DFT results

Ba2SO (space group P-4m2, tetragonal) | HSE06 hybrid DFT | enthalpy of mixing ΔH_mix from the F-43m end members BaO and BaS: 56.29 meV per atom
AmAgBaSe3 (space group Cmcm, orthorhombic) | r2SCAN+rVV10 | Ag 4d orbital occupancy per atom: 9.8 | occupied Ag 4d band center relative to the Fermi level: -4.25 eV | Ba 5p orbital occupancy per atom: 6.0 | occupied Ba 5p band center relative to the Fermi level: -13.13 eV | Am 6d orbital occupancy per atom: 2.1 | Am 5f orbital occupancy per atom: 6.5